BLYP run on tetragonal MnGaSi (I4/mmm) finished: unit cell volume = 172.9 Å³, number of formula units Z = 4
DFT-PBE run on orthorhombic AgCu3O8 (Amm2) finished: unit cell volume = 284.3 Å³, number of formula units Z = 2, volume per atom = 11.85 Å³
vdW-DF-cx run on TiVN2 (P4/mmm) finished: unit cell volume (4 atoms) = 36.12 Å³
PET-OMat-S (machine-learned potential) run on monoclinic Sb4Bi3Cl3 (C2/m) finished: unit cell volume (Z = 2) = 674.4 Å³
DFT-r2SCAN run on orthorhombic Ce2FeO5 (Pnma) finished: unit cell volume = 459.2 Å³, number of atoms in the cell = 32
DFT-PBEsol run on HfZrGe2O8 (I-4m2) finished: unit cell volume = 280.0 Å³, number of formula units Z = 2
r2SCAN+rVV10 run on tetragonal Mg2(SO4)S (I41/amd) finished: unit cell volume (Z = 4) = 514.9 Å³
MACE-MPA-0 (machine-learned potential) run on tetragonal TmPd2Si2 (I4/mmm) finished: unit cell volume = 168.8 Å³, number of formula units Z = 2, volume per atom = 16.88 Å³
DFT-PBEsol run on cubic SrMg3O4 (Pm-3m) finished: unit cell volume = 95.15 Å³, number of formula units Z = 1
MACE-MPA-0 (machine-learned potential) run on cubic PtCoSi (F-43m) finished: unit cell volume (12 atoms) = 177.0 Å³
DFT-r2SCAN run on MoZn3 (Pm-3m) finished: unit cell volume (Z = 1) = 55.99 Å³
DFT-PBE run on monoclinic Zr2GaSi3 (C2/m) finished: unit cell volume (Z = 4) = 411.7 Å³
DFT-r2SCAN run on monoclinic Cs2Rb5CuF9 (C2/m) finished: unit cell volume = 751.4 Å³, number of atoms in the cell = 34, volume per atom = 22.10 Å³
r2SCAN+D4 run on trigonal ordered Hg0.25Zn0.75S0.75Te0.25 (P3m1) finished: unit cell volume (8 atoms) = 182.0 Å³, volume per atom = 22.75 Å³
DFT-PBEsol run on orthorhombic RhCuAl2 (Cmme) finished: unit cell volume (Z = 4) = 210.0 Å³
r2SCAN+U run on rhombohedral Cu3MgFe2O8 (R-3m) finished: unit cell volume (hexagonal axes, 42 atoms) = 428.0 Å³
DFT-r2SCAN run on PtPb4 (Ccce) finished: unit cell volume (Z = 4) = 555.8 Å³, volume per atom = 27.79 Å³
DFT-PBE run on hexagonal CoAg (P-6m2) finished: unit cell volume (Z = 1) = 29.19 Å³
DFT-PBE run on Ba3GaPO7 (P63mc) finished: unit cell volume (24 atoms) = 443.7 Å³
PET-MAD-S 1.6 (machine-learned potential) run on CaSn2Se3 (P-3m1) finished: unit cell volume (6 atoms) = 163.7 Å³
GFN1-xTB (tight binding) run on rhombohedral Ga6AlP6As (R3m) finished: unit cell volume (hexagonal axes) = 945.0 Å³, number of formula units Z = 3
DFT-r2SCAN run on monoclinic K2Sn2O5 (C2/m) finished: unit cell volume (Z = 2) = 322.2 Å³
DFT (LDA) run on orthorhombic AtIBr2 (Cmc21) finished: unit cell volume (Z = 4) = 590.3 Å³
r2SCAN+rVV10 run on Ge-II finished: unit cell volume (4 atoms) = 73.62 Å³
DFT-PBEsol run on tetragonal ordered Hf0.5Zr0.5N (P4/mmm) finished: unit cell volume = 46.34 Å³, number of atoms in the cell = 4, volume per atom = 11.58 Å³
rVV10 run on cubic KPN2 (Fd-3m) finished: unit cell volume = 419.2 Å³, number of atoms in the cell = 32
DFT-PBEsol run on monoclinic TiV4W8Hg2 (C2/m) finished: unit cell volume = 949.2 Å³, number of atoms in the cell = 60, volume per atom = 15.82 Å³
DFT-r2SCAN run on orthorhombic Ca3H5Cl (Cmcm) finished: unit cell volume (Z = 4) = 493.6 Å³
DFT-PBE run on cubic Na2CdPb (F-43m) finished: unit cell volume (16 atoms) = 422.7 Å³
DFT-r2SCAN run on SrPt5Si12 (C2/m) finished: unit cell volume = 1212 Å³, number of atoms in the cell = 72
DFT-HSE06 run on YLuO3 (R-3) finished: unit cell volume (hexagonal axes) = 422.8 Å³, number of atoms in the cell = 30
MACE-MPA-0 (machine-learned potential) run on rhombohedral WSiC2 (R3m) finished: unit cell volume (hexagonal axes) = 138.0 Å³, number of formula units Z = 3